First-principles data

Ge6PtY2 (Cmce, orthorhombic) / DFT-r2SCAN / energy of formation: -0.66 eV per atom
Mg15Sn (P-6m2, hexagonal) / DFT-r2SCAN / mean Bader charge (Sn): -2.99 e
foordite (Nb2O6Sn), (110) facet, O-terminated, with Sn, a half layer of O, Nb, 2 O and O beneath, from the bulk band edges / DFT-HSE06 / surface ionization energy: 6.01 eV
Ga5Sn (Cmmm, orthorhombic) / DFT-HSE06 (remark: doubtful: it relaxed to a cell whose proportions differ from the given one's by over 8%) / volume: 20.1 Å³ per atom
LaSiZn (I-4m2, tetragonal), fixed LaAuSi cell / DFT-PBEsol / resistivity at 300 K: 113.1 μΩ cm
AlB6Mg (Cmce, orthorhombic) / DFT-r2SCAN / shear modulus: 115 GPa / Young's modulus: 274 GPa
Ce6O12W (R-3, rhombohedral) / r²SCAN+U / nearest neighbours (W–O): 2.01 Å / nearest neighbours (Ce–O): 2.28 Å
PtRh2Sr2 (Immm, orthorhombic) / PET-OMat-S (machine-learned potential) (remark: without LO-TO splitting) / top optical phonon: 232 cm⁻¹
CsRaAs (F-43m) / DFT-r2SCAN / bulk modulus: 19 GPa
Ba2Se3 (I41md) / r²SCAN+rVV10 / hole mass (in the ab plane): 0.82 m_e / hole mass (along c): 13 m_e
CdSe3TeZn3 (P3m1, trigonal), +0.75% uniaxial strain parallel to [11-20] / SevenNet-0 (machine-learned potential) (remark: without LO-TO splitting) / top optical phonon: 203 cm⁻¹
AuCeSb (P63/mmc, hexagonal), 121Sb Mössbauer spectrum / r²SCAN+rVV10 / isomer shift against InSb (Sb): 1.22 mm/s / field gradient's asymmetry (Sb): 0.00